Computed values

Calculations on the Mg_Zn defect in ZnMg2Se2S (Cmc21) with r2SCAN with HSE06 band edges yield a transition level above valence band (+1/0) of 0.08 eV and a transition level below conduction band (+1/0) of 3.45 eV.
With r2SCAN+U, we obtain for Mn3Nb(PO4)4 (P1) an elastic constant (C24) of -1.1 GPa, an elastic constant (C25) of -2.5 GPa, an elastic constant (C26) of 0.8 GPa, an elastic constant (C34) of -2.7 GPa, an elastic constant (C35) of 15.2 GPa and an elastic constant (C36) of -0.5 GPa.
With r2SCAN and r2SCAN+rVV10, we obtain for C24H20BNa (I-42m) (remark: has imaginary modes) a highest polar longitudinal frequency of 3196 cm-1.
Calculations on SnBeNa2Cl6 (R3) with r2SCAN+rVV10 shifted to the HSE06 gap yield a refractive index at 589 nm (across c) of 1.82 and a refractive index at 589 nm (along c) of 1.76.
Calculations on TaGaOBr4 (C2) with r2SCAN+rVV10 yield a mean Bader basin volume (Ga) of 22.6 Å³, a mean Bader basin volume (Ta) of 11.1 Å³, a mean Bader basin volume (O) of 14.3 Å³ and a mean Bader basin volume (Br) of 33.2 Å³.
Calculations on Ba4Fe2S4I5 (I4/m) with r2SCAN+rVV10 yield a mean electron mass of 3.00 electron masses.
With DFT (r2SCAN), we obtain for NpBaRb2O5 (Immm) an electron density of states mass of 7.0 m_e, an effective density of conduction states at 300 K of 4.6e+20 per cm³, a distance to the next conduction band of its spin of 0.01 eV, a hole density of states mass of 26 m_e, an effective density of valence states at 300 K of 3.4e+21 per cm³ and a distance to the next valence band of its spin of 0.60 eV.
Calculations on Na3VF6 (P21/c) with r2SCAN+U yield a mean Bader basin volume (Na) of 8.1 Å³, a mean Bader basin volume (V) of 7.7 Å³ and a mean Bader basin volume (F) of 15.2 Å³.
Calculations on a Dy substitutional on Ge in Ge1 O6 S2 (No. 14) with r2SCAN with HSE06 band edges (remark: further charges may be stable) yield a unpaired electrons outside 4f shells (charge +1) of 0.00, a unpaired electrons outside 4f shells (charge 0) of 1 and a unpaired electrons outside 4f shells (charge -1) of 0.00.
Calculations on Ag2Ca3Ge4 (C2/m) with DFT (r2SCAN) yield an electrons per atom (filled shells, Ag 4d) of 9.8, a band centre from the Fermi level (filled shells, Ag 4d) of -5.36 eV, an electrons per atom (filled shells, Ge 4s) of 1.6, a band centre from the Fermi level (filled shells, Ge 4s) of -8.68 eV, an electrons per atom (filled shells, Ge 4p) of 3.5 and a band centre from the Fermi level (filled shells, Ge 4p) of -2.65 eV.
With r2SCAN+rVV10 with HSE06 band edges, we obtain for the Sr_Ag defect in InZnAgTe3 (Cm) a transition level above valence band (+1/0) of 1.01 eV and a transition level below conduction band (+1/0) of 0.01 eV.
With r2SCAN+rVV10 shifted to the HSE06 gap, we obtain for Ba6N3H2Cl (P-3m1) a refractive index at long wavelengths of 2.32, an electronic permittivity of 5.37, a refractive index at 589 nm of 2.60, a birefringence at long wavelengths of 0.006, a birefringence at 589 nm of 0.013 and an onset of direct absorption at 1 per μm of 2.28 eV.